[r2SCAN] FeRuO4(0 0 1) surface (P21/c), top layer 2 O, then FeRu: moment within spheres of topmost atoms (Fe) = 3.41 μB, moment within spheres of topmost atoms (Ru) = 1.13 μB